Sn3C2Ge (P3m1) by PBE -> volume of the conventional unit cell (6 atoms) 122.6 Å³, volume per atom 20.43 Å³
F1 Ir1 S1 (P3m1, No. 156) by rVV10 -> cell volume 47.53 Å³, number of atoms in the cell 3
C5 W6 (C2/m, No. 12) by r2SCAN -> cell volume V 241.5 Å³, number of atoms in the cell 22
Pt1 Si1 Ti1 (F4̄3m, No. 216) by GAM -> conventional cell volume (12 atoms) 201.4 Å³
In3 La3 O12 Sc2 (R3, No. 146) by PBEsol -> unit cell volume (hexagonal axes, Z = 3) 865.5 Å³, volume per atom 14.42 Å³
O2 Zr1 (Pca2₁, No. 29) by PBE -> volume of the unit cell 138.1 Å³, number of atoms in the cell 12
MgAgCl3 (P-31m) by r2SCAN-L -> volume of the unit cell 227.9 Å³, number of atoms in the cell 10
Ba4 Ir1 Pt1 (R3̄m, No. 166) by r2SCAN -> volume of the unit cell (hexagonal axes, 18 atoms) 809.3 Å³, volume per atom 44.96 Å³
Ba5 N6 Ti2 (P1̄, No. 2) by HSE06+D3 -> unit cell volume 492.4 Å³, number of atoms in the cell 26
Mg5 O6 Zn1 (Amm2, No. 38) by PBEsol -> cell volume V (Z = 2) 266.7 Å³
MnGa2Al6 (P-62m) by PBEsol -> volume of the conventional unit cell 139.0 Å³, number of atoms in the cell 9, volume per atom 15.44 Å³
Chevrel-phase LiMo₆Se₈ by PET-MAD-S 1.6 (machine-learned potential) -> unit cell volume (hexagonal axes) 942.0 Å³, number of formula units Z 3
Hf1 Se6 Sn1 Ta1 (Cm, No. 8) by r2SCAN+D3(BJ) -> cell volume V (Z = 2) 446.8 Å³
K3Mo2Cl9 (R3) by r2SCAN+U+rVV10 -> unit cell volume (hexagonal axes, 42 atoms) 1106 Å³
Ir5 W1 (Amm2, No. 38) by PET-OMat-S (machine-learned potential) -> cell volume 176.7 Å³, number of atoms in the cell 12
La3 O1 Sc1 (Pm3̄m, No. 221) by sX-LDA -> volume of the conventional unit cell (5 atoms) 130.4 Å³, volume per atom 26.08 Å³
Cd1 Hg3 Se2 Te2 (Pm, No. 6) by PBEsol -> cell volume V (8 atoms) 252.9 Å³
Fe2 Ga9 La1 (P6/mmm, No. 191) by r2SCAN -> unit cell volume 205.9 Å³, number of formula units Z 1, volume per atom 17.16 Å³
Au9 In1 Sn2 (P2, No. 3) by PBEsol -> unit-cell volume 219.7 Å³, number of formula units Z 1
PtZr23N12 (Pmm2) by r2SCAN -> cell volume V (36 atoms) 576.0 Å³
Na5InSe4 (P21/m) by r2SCAN+rVV10 -> unit cell volume 513.2 Å³, number of atoms in the cell 20, volume per atom 25.66 Å³
Ga3 Nb1 V2 (C2/m, No. 12) by HISS -> unit cell volume 174.2 Å³, number of formula units Z 2
Nb2Ru (Fmmm) by HSE06 -> cell volume (Z = 4) 195.9 Å³
Cu1 Ti1 (Amm2, No. 38) by r2SCAN -> cell volume V 171.8 Å³, number of atoms in the cell 12, volume per atom 14.32 Å³
Cl1 Cs1 O3 (R3m, No. 160) by r2SCAN -> volume of the unit cell (hexagonal axes, Z = 3) 294.6 Å³
As2 Cs2 Ga1 Na1 (Ibam, No. 72) by PBE -> unit cell volume 792.0 Å³, number of formula units Z 4
Mn1 O14 P4 V1 (P1, No. 1) by r2SCAN+U -> cell volume V (20 atoms) 254.0 Å³, volume per atom 12.70 Å³
F6 Mn1 Ti1 (P1̄, No. 2) by HSE06 -> unit-cell volume 125.7 Å³, number of formula units Z 1, volume per atom 15.72 Å³
Ba1 Mo1 O2 (P4/mmm, No. 123) by r2SCAN+U -> cell volume V (Z = 1) 66.76 Å³, volume per atom 16.69 Å³
Cr1 Ir3 Ru2 (Amm2, No. 38) by MACE-MPA-0 (machine-learned potential) -> cell volume 166.4 Å³, number of atoms in the cell 12, volume per atom 13.86 Å³
TlTeS (P1) by MACE-MPA-0 (machine-learned potential) -> volume of the conventional unit cell 199.9 Å³, number of atoms in the cell 6
Ag1 Sr5 (P4/mmm, No. 123) by HSE06 -> cell volume V 286.3 Å³, number of formula units Z 1